Calculated properties

1. Ga3Al2CuO8 (R3m, rhombohedral): DFT (PBEsol) unit cell volume (hexagonal axes) 416.1 Å³, number of formula units Z 3, volume per atom 9.907 Å³
2. Cu4ScY2Si4 (Immm, orthorhombic): DFT (r2SCAN) unit cell volume (Z = 2) 355.7 Å³, volume per atom 16.17 Å³
3. AlGa4InAs6 (Cm, monoclinic): DFT (PBE) unit cell volume (Z = 2) 599.5 Å³
4. Pt4Ir4Rb4Ge3SiAs4 (C2, monoclinic): DFT (r2SCAN) unit cell volume (40 atoms) 924.4 Å³
5. TlGaF6 (R-3): SevenNet-l3i5 (machine-learned potential) unit cell volume (hexagonal axes) 354.4 Å³, number of atoms in the cell 24, volume per atom 14.77 Å³
6. CdZn3Mg2O6 (Cm, monoclinic): DFT (LDA) unit cell volume (24 atoms) 290.4 Å³
7. Mg2Ca2AsS2Cl (Imm2, orthorhombic): HSE03 unit cell volume (16 atoms) 350.4 Å³
8. GaAg2Li (Fm-3m, cubic): PBE+D3 unit cell volume 246.5 Å³, number of formula units Z 4, volume per atom 15.40 Å³
9. K2TeBr6 (I4/m, tetragonal): DFT (PBEsol) unit cell volume 594.1 Å³, number of formula units Z 2
10. Sn2Ge5Si (P3m1): MACE-MPA-0 (machine-learned potential) unit cell volume (8 atoms) 206.5 Å³
11. Lu5In3 (P63/mcm): LAK unit cell volume (16 atoms) 449.0 Å³, volume per atom 28.06 Å³
12. Sc5BN6 (R32, rhombohedral): MACE-MPA-0 (machine-learned potential) unit cell volume (hexagonal axes, Z = 3) 454.8 Å³